r2SCAN run on Ca3Al4Si2 in P-62m, No. 189 finished: conventional cell volume = 210.2 Å³, number of atoms in the cell = 9, volume per atom = 23.36 Å³